Task: estimate the r²SCAN+rVV10 result for Li2CuBr2Cl (Cmc21).
Answer: volume of the unit cell (Z = 4) 532.6 Å³

Task: estimate the r²SCAN+U result for BaCoO2Cl (Cmcm).
Answer: volume of the unit cell 413.6 Å³, number of atoms in the cell 20 and volume per atom 20.68 Å³

Task: estimate the HSE03 result for SrH2PbO2BrCl (Cm).
Answer: volume of the unit cell (16 atoms) 308.2 Å³

Task: estimate the DFT (PBEsol) result for Ag3Pt4 (I4/mmm).
Answer: volume of the unit cell 218.5 Å³ and number of formula units Z 2

Task: estimate the DFT (r2SCAN) result for LaN (Imm2).
Answer: volume of the unit cell 75.16 Å³ and number of atoms in the cell 4

Task: estimate the DFT (r2SCAN) result for BaZnCd6 (P4/mmm).
Answer: volume of the unit cell 205.1 Å³ and number of formula units Z 1

Q: What does hybrid DFT (HSE06) give for ZrTi5O3 (P31m)?
A: The volume of the unit cell is 113.6 Å³, the number of formula units Z is 1 and the volume per atom is 12.62 Å³.

Q: What does r²SCAN+rVV10 give for Mg14SiTe16 (Cmm2)?
A: The volume of the unit cell is 2075 Å³, the number of atoms in the cell is 62 and the volume per atom is 33.47 Å³.

Q: What does MACE-MPA-0 (machine-learned potential) give for CsCuClI (Cmcm)?
A: The volume of the unit cell (16 atoms) is 565.6 Å³.

Task: estimate the DFT (r2SCAN) result for K3Y(PO4)2 (P-3m1).
Answer: volume of the unit cell (Z = 1) 209.6 Å³ and volume per atom 14.97 Å³

Task: estimate the PET-MAD-S 1.6 (machine-learned potential) result for Cs2SrSn2SeS3 (Cm).
Answer: volume of the unit cell 601.1 Å³, number of formula units Z 2 and volume per atom 33.39 Å³

Q: What does hybrid DFT (HSE06) give for ZnBe2Te3 (Cc)?
A: The volume of the unit cell (Z = 4) is 585.1 Å³.

Q: What does DFT (r2SCAN) give for Hg2Cd3Te5 (R3m)?
A: The volume of the unit cell (hexagonal axes) is 1062 Å³ and the number of formula units Z is 3.

Task: estimate the PBE+D3(BJ) result for As2P5I3 (Cm).
Answer: volume of the unit cell 519.3 Å³ and number of formula units Z 2

Task: estimate the DFT (r2SCAN) result for GeZnO2 (R-3m).
Answer: volume of the unit cell (hexagonal axes, 24 atoms) 273.8 Å³

Q: What does MACE-MPA-0 (machine-learned potential) give for In2Al8P5SbAs4 (Cm)?
A: The volume of the unit cell is 939.3 Å³, the number of formula units Z is 2 and the volume per atom is 23.48 Å³.